crystal, symmetry, functional, magnetic moment [μB/atom]
H₇Ti₈, Fm3̄m, r²SCAN, 0.0